2H-copper indium oxide | PET-OMAD-S (machine-learned potential) | unit cell volume: 109.2 Å³ | number of formula units Z: 2
Nb$_{2}$HfZrN$_{4}$ (P3m1) | HSE | unit cell volume: 88.43 Å³ | number of atoms in the cell: 8
chalcopyrite CuBSe$_{2}$ | GGA-PBEsol | conventional cell volume: 265.7 Å³ | number of atoms in the cell: 16
InPdPtLa (P6$_{3}$mc) | GGA-PBEsol | unit cell volume: 170.3 Å³ | number of formula units Z: 2
Cu2HgGeS2Te2 (C2) | r²SCAN | cell volume: 383.9 Å³ | number of atoms in the cell: 16 | volume per atom: 23.99 Å³
Ge$_{2}$As$_{2}$Te$_{5}$ (P$\bar{3}$m1) | rev-vdW-DF2 | unit-cell volume: 248.7 Å³ | number of formula units Z: 1 | volume per atom: 27.63 Å³
Zn$_{4}$FeZr (F$\bar{4}$3m) | r²SCAN | unit cell volume (Z = 4): 353.0 Å³
V$_{8}$O$_{9}$ (P$\bar{1}$) | r2SCAN+U | volume of the unit cell: 173.2 Å³ | number of atoms in the cell: 17 | volume per atom: 10.19 Å³
MgSn2Sb2 (Cmc21) | r2SCAN+rVV10 | volume of the unit cell: 569.4 Å³ | number of atoms in the cell: 20
SnPt$_{2}$U$_{2}$ (P4/mbm) | r²SCAN (remark: doubtful) | unit cell volume: 226.3 Å³ | number of formula units Z: 2
NiCo$_{5}$Rh (R3m) | GGA-PBEsol | cell volume V (hexagonal axes, 21 atoms): 231.8 Å³
BiPTe2IBr (Pm) | HSE06+D3(BJ) | conventional cell volume (Z = 1): 184.4 Å³ | volume per atom: 30.74 Å³